Ba$_{2}$ZrHfO$_{6}$ (space group P4/mmm, #123) by PBEsol => volume of the unit cell 144.4 Å³, number of atoms in the cell 10
Bi$_{4}$InSbTe$_{9}$ (space group Cm, #8) by MACE-MPA-0+D3(BJ) (machine-learned potential) => volume of the unit cell 986.9 Å³, number of formula units Z 2
Li2Cd2PSb (space group R3m) by PBEsol => volume of the unit cell (hexagonal axes) 381.5 Å³, number of formula units Z 3, volume per atom 21.20 Å³
Sc$_{3}$AlO$_{6}$ (space group R32, #155) by PBEsol => volume of the unit cell (hexagonal axes, 60 atoms) 647.4 Å³, volume per atom 10.79 Å³
BiSI (space group P4/mmm, #123) by r²SCAN+D4 => volume of the unit cell (3 atoms) 96.75 Å³, volume per atom 32.25 Å³
Hg2Zn5Te7 (space group I-4m2) by Stillinger-Weber (force field) => volume of the unit cell (28 atoms) 835.1 Å³
hcp Cu by PBE => volume of the unit cell 24.20 Å³, number of atoms in the cell 2, volume per atom 12.10 Å³
GeSi$_{2}$ (space group I4$_{1}$/amd, #141) by MACE-MPA-0 (machine-learned potential) => volume of the unit cell 254.9 Å³, number of atoms in the cell 12, volume per atom 21.24 Å³
cubic GaV$_{4}$S$_{8}$ by vdW-DF-cx => volume of the unit cell (52 atoms) 868.9 Å³
In$_{11}$S$_{16}$ (space group P$\bar{4}$m2, #115) by r2SCAN => volume of the unit cell 648.8 Å³, number of formula units Z 1
YTlTe$_{2}$ (space group I4/mcm, #140) by PET-MAD-S 1.6 (machine-learned potential) => volume of the unit cell 579.2 Å³, number of formula units Z 4
BaCa$_{2}$Au$_{2}$ (space group Cmc2$_{1}$, #36) by PBEsol => volume of the unit cell (20 atoms) 604.6 Å³
spinel CuRh$_{2}$S$_{4}$ by LAK => volume of the unit cell (Z = 8) 994.0 Å³
Ge$_{3}$Si$_{3}$N$_{8}$ (space group R$\bar{3}$m, #166) by PET-OMAD-S (machine-learned potential) => volume of the unit cell (hexagonal axes) 380.9 Å³, number of formula units Z 3
Ba$_{4}$TiIr$_{2}$O$_{10}$ (space group Cmc2$_{1}$, #36) by r2SCAN => volume of the unit cell (68 atoms) 1012 Å³, volume per atom 14.88 Å³
IrNiSi$_{4}$ (space group R$\bar{3}$m, #166) by r2SCAN => volume of the unit cell (hexagonal axes) 255.3 Å³, number of formula units Z 3
YNi3 (space group R-3m) by PBE => volume of the unit cell (hexagonal axes) 522.4 Å³, number of formula units Z 9, volume per atom 14.51 Å³
C$_{12}$H$_{16}$CdN$_{2}$S$_{8}$ (space group C2/m, #12) by r²SCAN+rVV10 => volume of the unit cell 1052 Å³, number of atoms in the cell 78, volume per atom 13.49 Å³
Ta$_{2}$NbN$_{3}$ (space group P$\bar{6}$2m, #189) by r2SCAN => volume of the unit cell (6 atoms) 64.80 Å³
BiTe (space group Fm$\bar{3}$m, #225) by GFN1-xTB (tight binding) => volume of the unit cell (Z = 4) 244.5 Å³
Ni2Mn2O7 (space group Fd-3m) by PBE+U => volume of the unit cell 858.0 Å³, number of formula units Z 8, volume per atom 9.750 Å³
1T-PtS$_{2}$ by LDA (remark: doubtful: it relaxed to a cell whose proportions differ from the given one's by over 8%) => volume of the unit cell 50.22 Å³, number of formula units Z 1, volume per atom 16.74 Å³
RbSnInCl$_{6}$ (space group P312, #149) by r2SCAN => volume of the unit cell 305.1 Å³, number of atoms in the cell 9
CsCuZrSe$_{3}$ (space group Cmcm, #63) by r2SCAN => volume of the unit cell (24 atoms) 649.4 Å³
Sr$_{3}$IrO$_{6}$ (space group P2$_{1}$/c, #14) by r²SCAN+rVV10 => volume of the unit cell 290.4 Å³, number of formula units Z 2, volume per atom 14.52 Å³
Nb$_{4}$PdPt$_{5}$ (space group Cmmm, #65) by PBEsol => volume of the unit cell (Z = 2) 313.0 Å³
BaGaBi (space group P3m1, #156) by r2SCAN => volume of the unit cell (3 atoms) 102.1 Å³
Ni3Sn4 (space group C2/m) by r²SCAN+D3 => volume of the unit cell (Z = 2) 244.3 Å³
CuPtTe4 (space group P2/m) by r²SCAN+rVV10 => volume of the unit cell 155.5 Å³, number of atoms in the cell 6
La$_{2}$Ag$_{3}$Ga (space group Pmm2, #25) by r2SCAN => volume of the unit cell (6 atoms) 146.0 Å³
Nb$_{2}$O$_{5}$ (space group Pmmn, #59) by PBEsol => volume of the unit cell (14 atoms) 194.1 Å³
ZrZn (space group Pm-3m) by r2SCAN => volume of the unit cell (2 atoms) 36.67 Å³